Crystal, Space group, System, Theory, Remark, Result, measured
In2GaTe2Se, #107, "neutral tellurium vacancy defect (Vac_Te) (next to 4 Ga and 2 In), 30-atom cell, from the pure elements", PET-OMAD-S (machine-learned potential), -, ΔE_f 1.19 eV, -
Ni2Al3, I4/mmm, -, r2SCAN, -, formation energy per atom -0.53 eV per atom, "Ni2Al3 (δ, P-3m1): formation enthalpy = -282.6 kJ/mol"
YNi7O12, #204, -, r²SCAN+U, -, colour parameter L* 57; a* coordinate in CIELAB color space 6; b* value -4; C*_ab 7, -
Al(111) on Mo-terminated Mo3Si(110), -, -, r²SCAN+rVV10, this method failed its lab check, W_sep 4.54 J/m2; W_adh (upper limit 2 × metal surface energy) 2.06 J/m2; Young–Dupré contact angle 0 deg, -
AlNS2Cl4, Pnma, -, r²SCAN+rVV10 shifted to the HSE06 gap, -, n(0) 2.04; optical dielectric constant 4.15; refractive index at 589 nm 2.25; Δn (long-wavelength limit) 0.866; birefringence at 589 nm 1.236; energy at which direct absorption first reaches 1 per micrometre 3.11 eV, -
Fe3Co4Pt, P4/mmm, -, r2SCAN, -, ρλ along the worst axis 11.3 ×10⁻¹⁶ Ω m²; degree of transport spin polarisation 71 %, -
Rb2NpSbTe4, P2/m, -, r²SCAN+rVV10, -, average volume per atom 37.9 Å³ per atom, -
Ca7In2Ga, #15, -, r2SCAN, -, formation energy per atom -0.36 eV per atom, -
dipotassium pentaselenide, #12, -, r²SCAN+rVV10, -, m_e* at 17° from [101] 0.19 mₑ; b-axis electron effective mass 1.2 mₑ; electron effective mass in a direction tilted 20 degrees from the c axis 1.7 mₑ, -
yttrium orthoscandate, #185, "oxygen self-interstitial (O_i), in the growth that favours it most", r²SCAN with HSE06 band edges, -, formation energy (E_F = E_g/2) 1.21 eV, -
HfZrZn2Ga, #38, -, r2SCAN, -, Hf 5d contribution to N(E_F) in states per eV per Hf atom 0.73; Zr 4d contribution to N(E_F) in states per eV per Zr atom 0.79; Zn 3d contribution to N(E_F) in states per eV per Zn atom 0.017; Ga 4s contribution to N(E_F) in states per eV per Ga atom 0.008; Ga 4p contribution to N(E_F) in states per eV per Ga atom 0.17, -
ScHfCo2, #225, -, r2SCAN, -, D(E_F) with spin-orbit interaction 0.37 per eV per atom; cohesive energy with SOC 5.21 eV per atom, -
K2VBr6, Fm-3m, -, r²SCAN+D3(BJ)-ATM, -, average volume per atom 29.6 Å³ per atom, -
LaBiO3, #148, hole carriers, r²SCAN + SOC, -, "Seebeck coefficient (1e+18 cm⁻³ doping, 300 K) 659 μV K⁻¹; Seebeck coefficient (1e+19 cm⁻³ doping, 300 K) 461 μV K⁻¹; Seebeck coefficient (1e+20 cm⁻³ doping, 300 K) 267 μV K⁻¹; Seebeck coefficient (1e+21 cm⁻³ doping, 300 K) 99 μV K⁻¹", -
Ca3ScTa3N8, R-3m, -, HSE06, -, computed E_g (direct) 0.67 eV; computed E_g (with SOC) 0.64 eV; computed smallest direct gap including spin–orbit coupling (SOC) 0.64 eV, -
Ag2AlBSe4, #82, "interstitial hydrogen (H_i), in the growth that favours it most", r²SCAN with HSE06 band edges, -, energy of formation for net charge +1 with the electron chemical potential at the VBM 0.73 eV; energy of formation for net charge -1 with the electron chemical potential at the VBM 2.52 eV, -
NbInSn, Cmcm, -, HSE06, -, formation energy per atom -0.03 eV per atom, -
TaMnRuPt, #47, -, r2SCAN, -, shear modulus μ 96.3 GPa; Young's modulus 253 GPa; Poisson's coefficient ν 0.32; D_calc 14.8 g/cm^3; bulk modulus of elasticity 224 GPa; universal elastic anisotropy index 0.67, -
GdFeC2, #38, -, r2SCAN, -, ρλ along the worst axis 271 ×10⁻¹⁶ Ω m², -
Ru(10-11) on a cubic ZnS(110) substrate, -, -, r²SCAN+rVV10, this method failed a lab check: work of separation, W_sep 2.40 J/m2, -
"Fm-3m Ir(111) on Im-3m Nb(110), fit 2", -, -, r²SCAN+rVV10, -, W_sep 5.96 J/m2; minimum distance across the interface d_min 2.50 Å; contact potential difference Φ(Ir) − Φ(Nb) 0.920 eV, -
Al8C3N4, #166, at 300 K, r2SCAN, -, third-order anharmonic force in classically sampled thermal configurations as a percent of the harmonic force 14; 100 × τ_4ph⁻¹/τ_total⁻¹ for heat-carrying modes 4; percent of lattice heat conduction due to interband phonon tunneling 1, -
Sr4CaTe5, I4/mmm, "neutral Te vacancy (next to 6 Sr), 30-atom cell", r²SCAN+D3(BJ)-ATM, -, total magnetic moment per cell 0.000 μ_B; largest on-site spin moment 0.000 μ_B, -
TlHgGaCl4, #12, -, r²SCAN+rVV10, -, principal EFG component V_zz at the Tl site -6.37 ×10²¹ V/m²; EFG asymmetry (Tl) 0.57; principal EFG component V_zz at the Ga site 1.25 ×10²¹ V/m²; EFG asymmetry (Ga) 0.89; absolute value of the nuclear quadrupole coupling constant of gallium 5.15 MHz; highest Ga NQR frequency 2.90 MHz, -